Computed values

Within r2SCAN+rVV10, rhodium copper arsenide (RhCuAs₄) (P2/m) is found to have a net magnetic moment per formula unit of 0.00 μB. Within DFT-PBE, YbPd2Al3 (P6/mmm) is found to have a net magnetic moment per formula unit of 0.00 μB. Within DFT-r2SCAN, MnZn6Ga6 (C2/m) (remark: another spin order may be lower) is found to have a net magnetic moment per formula unit of 3.16 μB. Within DFT-r2SCAN, CuAsTeSe (P2₁/c) is found to have a net magnetic moment per formula unit of 0.00 μB.